DFT results

Formula & Symmetry & System & Method & Constant-volume heat capacity at 298 K (r2SCAN, harmonic approximation) [J/(mol K)] \\
\hline
Al$_{2}$GeS & I$\bar{4}$2d & element: Al & r2SCAN+rVV10, harmonic, at constant volume & 87.2 \\
K$_{2}$PtTe$_{2}$ & Cmc2$_{1}$ & - & r2SCAN+rVV10, harmonic, at constant volume & 121.5 \\
Tl2BaO2 & R-3m & - & r2SCAN+rVV10, harmonic, at constant volume & 118.0 \\
Sc$_{3}$MgAu$_{4}$ & R$\bar{3}$m & - & r2SCAN+rVV10, harmonic, at constant volume & 191.2 \\
tribarium silicate (Ba$_{3}$SiO$_{5}$) & I4/mcm & - & r2SCAN, harmonic, at constant volume & 180.0 \\
ordered Cd$_{0.8}$Zn$_{0.2}$Te & R3m & - & r2SCAN+rVV10, harmonic, at constant volume & 48.6 \\
Rb$_{2}$TeS$_{4}$ & C2/m & - & r2SCAN+rVV10, harmonic, at constant volume & 163.8 \\
Dy-Cu-Ga compound DyCu₄Ga₈ & No. 139 & - & r2SCAN, harmonic, at constant volume & 312 \\
Ti$_{3}$GaC$_{4}$ & Pm$\bar{3}$m & - & r2SCAN, harmonic, at constant volume & 146.4 \\
Ta$_{2}$Se & P4/nmm & - & r2SCAN+rVV10, harmonic, at constant volume & 71.7 \\
CuGe$_{2}$As$_{3}$ & Cc & - & r2SCAN+rVV10, harmonic, at constant volume & 139.2 \\
Dy$_{2}$MgS$_{4}$ & Cmc2$_{1}$ & - & r2SCAN, harmonic, at constant volume & 160.3 \\
RbAgPS$_{3}$ & C2/m & - & r2SCAN, harmonic, at constant volume & 132.0 \\
HfAl$_{8}$C$_{7}$ & R$\bar{3}$m & - & r2SCAN, harmonic, at constant volume & 267 \\
Ni$_{2}$Be & Pnma & - & r2SCAN, harmonic, at constant volume & 62.4 \\
Hf$_{4}$NbGe$_{4}$ & Pnma & - & r2SCAN, harmonic, at constant volume & 211.5 \\